{"compound": "NiMnSb(100)/BP(110) interface", "method": "r2SCAN+rVV10", "remark": "this method failed a lab check: work of separation", "ideal work of separation [J m⁻²]": 2.32}
{"compound": "Pm-3m SrTiO3(100) on R-3m NaTmS2(10-14)", "method": "r2SCAN+rVV10", "ideal work of separation [J m⁻²]": 1.71, "shortest interatomic distance across the interface [angstrom]": 2.39, "interface dipole potential step ΔV [eV]": -0.560}
{"compound": "Fm-3m Al(100) on Pm-3m RuAl(100), fit 2", "method": "r2SCAN+rVV10", "ideal work of separation [J m⁻²]": 6.06, "shortest interatomic distance across the interface [angstrom]": 2.43, "contact potential difference Φ(film) − Φ(substrate) [eV]": -0.184}
{"compound": "InAs(110)/GaSb(110) interface", "method": "r2SCAN+rVV10", "ideal work of separation [J m⁻²]": 1.39, "shortest interatomic distance across the interface [angstrom]": 2.46, "interface dipole potential step ΔV [eV]": 0.0166}
{"compound": "YZn(100)/Co2B(211) interface", "method": "r2SCAN+rVV10", "ideal work of separation [J m⁻²]": 3.81, "shortest interatomic distance across the interface [angstrom]": 2.60, "contact potential difference Φ(film) − Φ(substrate) [eV]": -1.89}
{"compound": "I4/mcm SrS2(112) on Pm-3m BaZrO3(110)", "method": "r2SCAN+rVV10", "ideal work of separation [J m⁻²]": 1.54, "shortest interatomic distance across the interface [angstrom]": 2.54, "interface dipole potential step ΔV [eV]": 0.32}
{"compound": "R-3m Bi3Se4(0001) on Pm-3m FeNi3(111)", "method": "r2SCAN+rVV10", "ideal work of separation [J m⁻²]": 1.93, "shortest interatomic distance across the interface [angstrom]": 2.31, "contact potential difference Φ(film) − Φ(substrate) [eV]": -0.47}
{"compound": "GeSb2Te4(0001)/SrSiO3(10-1) interface", "method": "r2SCAN+rVV10", "ideal work of separation [J m⁻²]": 0.313, "shortest interatomic distance across the interface [angstrom]": 3.03, "interface dipole potential step ΔV [eV]": 0.0966}